Computed values

Q: What does r2SCAN+rVV10 shifted to the HSE06 gap give for C18H4CuF10N2O4 in P-1, no. 2?
A: The refractive index at long wavelengths is 1.69, the electronic permittivity is 2.87, the refractive index at 589 nm is 1.73, the birefringence at long wavelengths is 0.265, the birefringence at 589 nm is 0.296 and the Abbe number is 23.

Q: What does r2SCAN shifted to the HSE06 gap + spin-orbit coupling give for Hg1 I3 in C2, no. 5?
A: The theoretical onset above band gap is 0.07 eV, the onset of direct absorption at 10 per μm is 2.48 eV, the direct absorption at 589 nm is 0.00 per μm and the efficiency of an ideal solar cell 0.5 μm thick by direct absorption is 16.7 %.

Q: What does DFT (r2SCAN) give for a (100) slab of Fe4 Si2 Zr1 in Pnnm, no. 58 (terminated by a half layer of Zr, with Fe beneath)?
A: The work function is 3.60 eV.

Q: What does RPA@r2SCAN give for V3Cr2 in I4/mmm?
A: The formation energy is -0.05 eV per atom.

Q: What does DFT (r2SCAN) give for Cd1 Ce1 Tl1 in P63/mmc, no. 194?
A: The sizes of spin moments (with spin-orbit coupling, Ce) is 1.24 μB.

Task: estimate the DFT (r2SCAN) result for O5 Pr2 Ti1 in Pnma, no. 62.
Answer: nearest neighbours (Ti–O) 1.77 Å and nearest neighbours (Pr–O) 2.39 Å

In experiments on MnS (F-43m), the ordered moment is 5 μB (β, for Mn, 4.7 K).
Task: estimate the DFT (r2SCAN) result for beta-MnS.
Answer: largest spin moment within a sphere 4.12 μB

Task: estimate the r2SCAN+rVV10 result for Pm-3m TiRu(110) on Fm-3m MgO(100) (remark: this method failed a lab check: work of separation).
Answer: work of separation 1.30 J/m²